When Cs₂FeO(PO₄) in #9 is calculated with r2SCAN+U, the density is 4.13 g/cm³.
In experiments on CoO(OH) (NaHF2 type, R-3m), the density is 4.92 g/cm³ (X-ray density, X-ray powder diffraction). When CoO(OH) (cobalt oxyhydroxide) in #31 (NM calculation) is calculated with r2SCAN+U, the density is 5.58 g/cm³.
We ran DFT (PBEsol) on Pd4Ag2P in P4/mmm and found that its density is 10.49 g/cm³ and its states at Fermi level is 0.33 per eV per atom.
When Zr₂CrAg₃ in #8 is calculated with DFT (PBE), the density is 8.04 g/cm³, the energy above competing phases is 290 meV/atom, the cohesive energy is 3.82 eV/atom and the states at Fermi level is 0.68 per eV per atom.
When KTaO₂ in #187 is calculated with r2SCAN+rVV10, the density is 8.45 g/cm³, the energy above competing phases is 124 meV/atom and the cohesive energy is 6.11 eV/atom.
We ran r2SCAN meta-GGA on NaSnP in #186 and found that its density is 3.73 g/cm³.
When K5AuAs2 in P63/mmc is calculated with r2SCAN meta-GGA, the density is 3.29 g/cm³, the energy above competing phases is -21 meV/atom and the cohesive energy is 2.24 eV/atom.
When TcAsP3 in P-1 is calculated with r2SCAN meta-GGA, the density is 5.25 g/cm³, the energy above competing phases is 28 meV/atom and the cohesive energy is 4.25 eV/atom.